* YI9 (R-3c): r2SCAN+rVV10 volume of the conventional unit cell (hexagonal axes, 60 atoms) 2705 Å³
* Sc2VTe4 (Cm): r2SCAN+rVV10 cell volume (Z = 2) 383.9 Å³
* Cs2AgScF6 (Fm-3m): PBE0 unit-cell volume (Z = 4) 744.4 Å³
* La2NiZnB (P4/mmm): PBEsol volume of the conventional unit cell 107.9 Å³, number of atoms in the cell 5, volume per atom 21.59 Å³
* MgCdZnS3 (Cm): PBEsol unit cell volume 264.4 Å³, number of formula units Z 2
* In2GaP2Sb (P3m1): PBE cell volume V (Z = 1) 166.4 Å³, volume per atom 27.73 Å³
* simple cubic arsenic: optB88-vdW unit cell volume 21.38 Å³, number of atoms in the cell 1
* W4Pd5Pt3 (C2): SOGGA unit-cell volume (Z = 2) 350.5 Å³
* RuIn3 (P42/mnm): r2SCAN0 conventional cell volume 351.8 Å³, number of formula units Z 4
* NaLaIn2Cl6 (R3): PBEsol volume of the conventional unit cell (hexagonal axes) 925.1 Å³, number of formula units Z 3
* TiZrTaSe6 (R3): r2SCAN+D3(BJ) cell volume V (hexagonal axes) 622.5 Å³, number of formula units Z 3, volume per atom 23.06 Å³
* FeIrPt6 (I4/mmm): PET-OMat-S (machine-learned potential) unit-cell volume 241.3 Å³, number of formula units Z 2
* ordered FeSe1.5S0.5 (P21): r2SCAN+rVV10 conventional cell volume (12 atoms) 186.5 Å³
* MgZr2N (C2/m): PET-OMat-S (machine-learned potential) (remark: doubtful) unit cell volume 144.8 Å³, number of formula units Z 2
* niobium gallium carbide MAX phase: r2SCAN unit cell volume 115.6 Å³, number of formula units Z 2, volume per atom 14.45 Å³
* CrB-type tantalum monoboride: r2SCAN unit cell volume (8 atoms) 90.06 Å³
* zinc-blende gallium phosphide (F-43m): LDA unit cell volume (8 atoms) 160.6 Å³, volume per atom 20.07 Å³
* Pd2Cu2Sn (I4mm): vdW-DF-cx unit cell volume (Z = 2) 148.6 Å³
* GaMoO3 (R-3): HSE06 unit cell volume (hexagonal axes) 315.3 Å³, number of atoms in the cell 30
* PdPt3Al8 (Pm-3m): r2SCAN volume of the unit cell (Z = 1) 205.3 Å³
* SrPtGe2 (R-3m): r2SCAN unit-cell volume (hexagonal axes) 262.4 Å³, number of atoms in the cell 12
* CsCeFeS3 (P21/m): r2SCAN+rVV10 unit cell volume 352.9 Å³, number of atoms in the cell 12, volume per atom 29.41 Å³
* Ti4Ta2CoNi (P4/mmm): r2SCAN unit-cell volume (Z = 1) 122.6 Å³, volume per atom 15.33 Å³
* HfZnIn2 (P4/mmm): r2SCAN volume of the unit cell (4 atoms) 78.85 Å³, volume per atom 19.71 Å³